{"compound": "nickel zinc silicide (Ni2ZnSi)", "space_group": "Fm-3m", "method": "r2SCAN", "E_above_hull [meV atom⁻¹]": 59, "cohesive energy Ec [eV/atom]": 4.23, "N(EF) [per eV per atom]": 0.40, "band value of the electronic specific heat coefficient [mJ/(mol K²)]": 3.80, "theoretical density [g/cm^3]": 7.87}
{"compound": "Y-Ru-Cu compound Y5RuCu4", "space_group": "P4/mmm", "method": "r2SCAN", "E_above_hull [meV atom⁻¹]": 14, "cohesive energy Ec [eV/atom]": 4.50, "N(EF) [per eV per atom]": 0.60, "band value of the electronic specific heat coefficient [mJ/(mol K²)]": 14.2, "theoretical density [g/cm^3]": 6.46}